{"formula": "Ag3Ni2F7", "sg": "Amm2, #38", "xc": "r2SCAN+U", "energy above the lowest-energy combination of other phases [meV/atom]": 22}
{"formula": "MgIr2Al2", "sg": "I4/mmm, #139", "xc": "r2SCAN+rVV10", "energy above the lowest-energy combination of other phases [meV/atom]": 69, "N(EF) [per eV per atom]": 0.33}
{"formula": "HfCu2Si2", "sg": "I4/mmm, #139", "xc": "DFT (r2SCAN)", "energy above the lowest-energy combination of other phases [meV/atom]": 16, "N(EF) [per eV per atom]": 0.21}
{"formula": "Si2O3Br2", "sg": "C2, #5", "xc": "rev-vdW-DF2", "energy above the lowest-energy combination of other phases [meV/atom]": 40}
{"formula": "Hg3F2", "sg": "Cmce, #64", "xc": "r2SCAN+D4", "energy above the lowest-energy combination of other phases [meV/atom]": 30}
{"formula": "ordered Rb0.5Na0.5PO3", "sg": "P1, #1", "xc": "r2SCAN+rVV10", "energy above the lowest-energy combination of other phases [meV/atom]": 33}
{"formula": "Cs3AgAuI5", "sg": "Cc, #9", "xc": "r2SCAN+rVV10", "energy above the lowest-energy combination of other phases [meV/atom]": 56}
{"formula": "KCa2YO4", "sg": "Cmmm, #65", "xc": "r2SCAN+rVV10", "energy above the lowest-energy combination of other phases [meV/atom]": 46}
{"formula": "LiCoMnF6", "sg": "P42nm", "xc": "r2SCAN+U", "energy above the lowest-energy combination of other phases [meV/atom]": 24}
{"formula": "Cu2MgZrO4", "sg": "P2/m, #10", "xc": "r2SCANh", "energy above the lowest-energy combination of other phases [meV/atom]": 58}
{"formula": "half-Heusler LiZnSb", "xc": "DFT (r2SCAN)", "energy above the lowest-energy combination of other phases [meV/atom]": 10}
{"formula": "KNa(NO2)2", "sg": "C2/m", "xc": "DFT (r2SCAN)", "energy above the lowest-energy combination of other phases [meV/atom]": 44}
{"formula": "Mn2CrTi2N5", "sg": "R3m, #160", "xc": "r2SCAN+rVV10", "energy above the lowest-energy combination of other phases [meV/atom]": 59, "atomisation energy per atom [eV atom⁻¹]": 5.65}
{"formula": "PaSi", "sg": "Cmcm, #63", "xc": "DFT (r2SCAN)", "energy above the lowest-energy combination of other phases [meV/atom]": 42, "N(EF) [per eV per atom]": 1.56}
{"formula": "SbOCl", "sg": "P21/m, #11", "xc": "r2SCAN+D4", "energy above the lowest-energy combination of other phases [meV/atom]": 22}
{"formula": "Li8O(BO3)2", "sg": "P-1, #2", "xc": "DFT (r2SCAN)", "energy above the lowest-energy combination of other phases [meV/atom]": 26}
{"formula": "LaMnNi4", "sg": "P63/mmc, #194", "xc": "DFT (r2SCAN)", "energy above the lowest-energy combination of other phases [meV/atom]": 40, "N(EF) [per eV per atom]": 0.66}
{"formula": "Be3O2F2", "sg": "Cmc21, #36", "xc": "r2SCAN+rVV10", "energy above the lowest-energy combination of other phases [meV/atom]": 32}
{"formula": "NaMnF4", "sg": "C2/m, #12", "xc": "r2SCAN+rVV10", "energy above the lowest-energy combination of other phases [meV/atom]": 20}
{"formula": "CrVMoO6", "sg": "P42nm, #102", "xc": "DFT (r2SCAN)", "energy above the lowest-energy combination of other phases [meV/atom]": 26, "N(EF) [per eV per atom]": 0.31}
{"formula": "K16Si7O12", "sg": "P-43n", "xc": "DFT (r2SCAN)", "energy above the lowest-energy combination of other phases [meV/atom]": 74}
{"formula": "ScCrV2O6", "sg": "R3, #146", "xc": "r2SCAN+U", "energy above the lowest-energy combination of other phases [meV/atom]": 30}
{"formula": "ScBeSi", "sg": "P63/mmc, #194", "xc": "DFT (r2SCAN)", "energy above the lowest-energy combination of other phases [meV/atom]": -32}
{"formula": "Si2O3(OH)2·3H2O", "sg": "P1", "xc": "r2SCAN+rVV10", "energy above the lowest-energy combination of other phases [meV/atom]": 28}
{"formula": "Ti2TaC2", "sg": "C2/m", "xc": "DFT (r2SCAN)", "energy above the lowest-energy combination of other phases [meV/atom]": 7, "N(EF) [per eV per atom]": 0.29}
{"formula": "CaFe2SnO6", "sg": "C2/c", "xc": "DFT (r2SCAN)", "energy above the lowest-energy combination of other phases [meV/atom]": 19}
{"formula": "KNiF4", "sg": "Cmcm, #63", "xc": "r2SCAN+U", "energy above the lowest-energy combination of other phases [meV/atom]": 85}
{"formula": "N2S3O", "sg": "P1", "xc": "r2SCAN+D4", "energy above the lowest-energy combination of other phases [meV/atom]": 407}
{"formula": "AgBiSeS", "sg": "Pmn21, #31", "xc": "r2SCAN+D4", "energy above the lowest-energy combination of other phases [meV/atom]": 37}
{"formula": "Mg2(SO4)(TeO3)", "sg": "P1, #1", "xc": "DFT (r2SCAN)", "energy above the lowest-energy combination of other phases [meV/atom]": 52}
{"formula": "K2BeTiO4", "sg": "P21", "xc": "DFT (r2SCAN)", "energy above the lowest-energy combination of other phases [meV/atom]": 43}
{"formula": "LaThPd2P2", "sg": "P-3m1, #164", "xc": "DFT (r2SCAN)", "energy above the lowest-energy combination of other phases [meV/atom]": 20, "N(EF) [per eV per atom]": 0.56}